{"compound": "trigonal Al₆OZr₁₀", "space_group": "P3̄1m, #162", "system": "(0001) surface, a half-occupied layer of Zr termination above Zr₃Al₃", "method": "r2SCAN", "work function φ [eV]": 3.5}
{"compound": "GaP", "space_group": "Cm", "system": "(401) surface", "expt.": "GaP (zinc-blende, F-43m): surface energy 1.9 J/m² ((110) face)", "method": "r2SCAN", "surface energy γ [J m-2]": 0.9}
{"compound": "monoclinic As₄Hf₂NiPd₃Zr", "space_group": "Pm, #6", "system": "electrons as charge carriers", "method": "r2SCAN with spin–orbit coupling", "remark": "The undoped crystal's own electrons and holes change the coefficient by 10 μV/K or more up to 10²⁰ per cm³ at 300 K, up to 10²¹ at 600 K and up to 10²¹ at 900 K, and the second set's often at heavier doping and lower temperature too. Those values, of which some even have their sign reversed, hang on the overlap, and on giving electrons and holes the same relaxation time. r2SCAN can close a real gap. HSE06 gives these bands no gap", "maximum PF/τ at 300 K [×10¹⁰ W/(m K² s)]": 1.5, "maximum PF/τ at 600 K [×10¹⁰ W/(m K² s)]": 5.2, "maximum PF/τ at 900 K [×10¹⁰ W/(m K² s)]": 5.9}
{"compound": "interface between crystalline Nb₃ZrN₄ and a-HfO₂, with 2 O/nm² at the interface", "method": "r2SCAN with HSE06 band edges", "remark": "a learned potential made the glass; doubtful", "hole injection barrier [eV]": 3.506}
{"compound": "trigonal NaO₉Pu₂Rb₃", "space_group": "P3̄m1, #164", "method": "r2SCAN+U", "NN Pu–O separation [Å]": 1.91, "NN Na–O separation [Å]": 2.43, "NN Rb–O separation [Å]": 3.01}
{"compound": "Sn3(P2O7)2", "space_group": "P-1", "method": "HSE06", "calculated band-gap energy [eV]": 4.6}
{"compound": "orthorhombic ScO (scandium monoxide)", "space_group": "Pmmn, #59", "method": "r2SCAN", "Sc 3d projected DOS at the Fermi level (states/eV per Sc atom)": 0.37, "O 2p projected DOS at the Fermi level (states/eV per O atom)": 0.016}
{"compound": "monoclinic Ag₂SeTe₃Y₂", "space_group": "Cm, #8", "system": "hole-type charge carriers", "method": "r2SCAN with spin–orbit coupling", "remark": "The undoped crystal's own electrons and holes change the coefficient by 10 μV/K or more up to 10¹⁸ per cm³ at 900 K, and the second set's often at heavier doping and lower temperature too. Those values hang on the gap, and on giving electrons and holes the same relaxation time. r2SCAN usually makes a gap too narrow. HSE06 gives these bands a gap of 1.23 eV", "thermopower S with 1e+18 carriers/cm³ at 600 K [μV/K]": 472, "thermopower S with 1e+19 carriers/cm³ at 600 K [μV/K]": 279, "thermopower S with 1e+20 carriers/cm³ at 600 K [μV/K]": 122, "thermopower S with 1e+21 carriers/cm³ at 600 K [μV/K]": 74}
{"compound": "tetragonal CaLaN₂Rh₂", "space_group": "P4̄m2, #115", "method": "r2SCAN", "bare plasma frequency ω_pl [eV]": 4.74, "r.m.s. Fermi speed [×10⁵ m/s]": 6.60, "electrical resistivity times electron MFP [×10⁻¹⁶ Ω m²]": 14.8, "smallest principal plasma frequency [eV]": 0.97, "largest intraband plasma frequency [eV]": 5.76, "product of resistivity and electron mean free path along the most favourable axis [×10⁻¹⁶ Ω m²]": 10.1}
{"compound": "cubic YbO (ytterbium monoxide)", "space_group": "Fm3̄m, #225", "method": "r2SCAN", "real part of the dielectric function at 633 nm": 0.09, "imaginary dielectric function ε_2(633 nm)": 6.5}
{"compound": "CaSc2TiO6", "space_group": "R3", "system": "Al on Ti's site", "method": "r2SCAN with HSE06 band edges", "remark": "further charges may be stable", "number of singly occupied orbitals in the +1 charge state": 0.00, "number of singly occupied orbitals in the 0 charge state": 1, "number of singly occupied orbitals in the -1 charge state": 0.00}
{"compound": "orthorhombic CdMg₂S₃", "space_group": "Fdd2, #43", "system": "Cd 3d level, reference: cadmium, in space group 194", "method": "r2SCAN", "binding energy relative to the valence band maximum [eV]": 403.72, "XPS chemical shift [eV]": -1.48, "initial-state core-level shift [eV]": -2.82, "core-level shift due to final-state effects [eV]": 1.33}